First-principles data

1. CuZnTe₂ (copper zinc telluride) (space group No. 160): r²SCAN+rVV10 N(E_F) with SOC 0.47 per eV per atom
2. Ag2InBi2 (space group P21/m): r²SCAN+rVV10 N(E_F) with SOC 0.36 per eV per atom
3. intermetallic BaSr₂Au (space group No. 166): r2SCAN meta-GGA N(E_F) with SOC 0.46 per eV per atom
4. intermetallic Pr₅Tl₃ (space group No. 140): r2SCAN meta-GGA (remark: 4f levels left out) N(E_F) with SOC 0.76 per eV per atom
5. SrSb₂ (strontium antimonide) (space group No. 11): r²SCAN+rVV10 N(E_F) with SOC 0.03 per eV per atom
6. La₆SbS₄ (space group No. 63): r²SCAN+rVV10 N(E_F) with SOC 0.68 per eV per atom
7. YPt4Ga6 (space group P-6m2): r2SCAN meta-GGA N(E_F) with SOC 0.36 per eV per atom
8. Sr2AlSn2 (space group Ibam): r2SCAN meta-GGA N(E_F) with SOC 0.62 per eV per atom
9. FeRhPdPt (space group I-4m2): r2SCAN meta-GGA N(E_F) with SOC 0.53 per eV per atom
10. intermetallic YRh₂Bi₂ (space group No. 59): r2SCAN meta-GGA N(E_F) with SOC 0.56 per eV per atom
11. TiTa4Nb5 (space group P4/mmm): r2SCAN meta-GGA N(E_F) with SOC 1.32 per eV per atom, atomization energy per atom with SOC 6.63 eV per atom
12. intermetallic ThPd (space group No. 62): r2SCAN meta-GGA N(E_F) with SOC 0.82 per eV per atom
13. Au5In4Ge (space group P1): r2SCAN meta-GGA N(E_F) with SOC 0.33 per eV per atom
14. ScHf₂Fe₄Si₄ (scandium hafnium iron silicide) (space group No. 12): r2SCAN meta-GGA N(E_F) with SOC 0.22 per eV per atom, atomization energy per atom with SOC 5.43 eV per atom
15. intermetallic CaLaPdPt (space group No. 216): r2SCAN meta-GGA N(E_F) with SOC 0.53 per eV per atom
16. AcIrSbO (space group No. 129): r2SCAN meta-GGA N(E_F) with SOC 0.34 per eV per atom
17. WFeB₄ (tungsten iron boride) (space group No. 187): r2SCAN meta-GGA N(E_F) with SOC 0.23 per eV per atom, atomization energy per atom with SOC 6.34 eV per atom
18. Fe6NiIr (space group Cmmm): r2SCAN meta-GGA N(E_F) with SOC 0.53 per eV per atom, atomization energy per atom with SOC 4.92 eV per atom
19. intermetallic TaNbMnRu (space group No. 99): r2SCAN meta-GGA N(E_F) with SOC 0.44 per eV per atom, atomization energy per atom with SOC 6.00 eV per atom
20. La₄InSb₂ (lanthanum indium antimonide) (space group No. 122): r²SCAN+rVV10 N(E_F) with SOC 0.84 per eV per atom
21. Sc₅SnTe₅ (scandium tin telluride) (space group No. 12): r²SCAN+rVV10 N(E_F) with SOC 0.27 per eV per atom
22. Y3Ir2Si2 (space group Cmcm): r2SCAN meta-GGA N(E_F) with SOC 0.45 per eV per atom, atomization energy per atom with SOC 5.97 eV per atom
23. intermetallic CaAuIn₄ (space group No. 63): r2SCAN meta-GGA N(E_F) with SOC 0.26 per eV per atom
24. Sr₃SnRuO₇ (strontium tin ruthenium oxide) (space group No. 107): r2SCAN meta-GGA N(E_F) with SOC 0.18 per eV per atom
25. Ta₃Te₄Se₂ (space group No. 12): r²SCAN+rVV10 N(E_F) with SOC 0.33 per eV per atom
26. Na2AgPuBr8 (space group P2/m): r²SCAN+rVV10 N(E_F) with SOC 0.14 per eV per atom
27. MnPtCuGa (space group F-43m): r2SCAN meta-GGA N(E_F) with SOC 0.36 per eV per atom
28. intermetallic Ca₂Mg₃Au₂ (space group No. 12): r2SCAN meta-GGA N(E_F) with SOC 0.45 per eV per atom
29. intermetallic Ag₂Ga₂Bi (space group No. 139): r2SCAN meta-GGA N(E_F) with SOC 0.39 per eV per atom
30. Ag2GaSnSe4 (space group I-4): r²SCAN+rVV10 N(E_F) with SOC 0.51 per eV per atom
31. CaTa₄N₆ (calcium tantalum nitride) (space group No. 63): r2SCAN meta-GGA N(E_F) with SOC 0.16 per eV per atom, atomization energy per atom with SOC 6.85 eV per atom
32. Zr₄GeSb (space group No. 124): r2SCAN meta-GGA N(E_F) with SOC 0.39 per eV per atom